| Compound | Space group | Theory | Calculated band gap [eV] |
|---|---|---|---|
| Pd3CuAg4O8 | C2/m | HSE06 | 0.00 |